First-principles data

Ru3V (P63/mmc)
functional: r2SCAN meta-GGA
unit-cell volume (Z = 2): 107.9 Å³

C5Ca4Co2Ni (C2/m)
functional: r2SCAN meta-GGA
unit-cell volume: 370.8 Å³
number of formula units Z: 2

NbO4V (Cmmm)
functional: PET-OMat-S (machine-learned potential)
cell volume: 139.5 Å³
number of formula units Z: 2

Al2O6SiZn (Cmce)
functional: r2SCAN meta-GGA
cell volume (80 atoms): 756.0 Å³

Ti2TaNi2PdGe3 (Amm2)
functional: PET-OMat-S (machine-learned potential)
volume of the unit cell: 265.5 Å³
number of atoms in the cell: 18

Al4NiTi (Amm2)
functional: DFT (PBEsol)
conventional cell volume (Z = 2): 172.2 Å³

C14H10N4O4 (P-1)
functional: r²SCAN+D3(BJ)
volume of the conventional unit cell (32 atoms): 323.9 Å³

PtAl (R-3m)
functional: DFT (PBE)
cell volume (hexagonal axes, 6 atoms): 91.27 Å³
volume per atom: 15.21 Å³